Simulation summary

Hf4CuSi2 (Cmmm) by DFT (r2SCAN) -> ρ_calc 11.48 g/cc, E_coh per atom 5.98 eV/atom, DOS(E_F) 0.36 per eV per atom